derived from Eliashberg theory (on r²SCAN's linear response, with PBEsol's spin-orbit correction) predicts that kotulskite (PdTe) (P63/mmc) has a depairing current density Jd of the defect-free crystal of 39 MA/cm².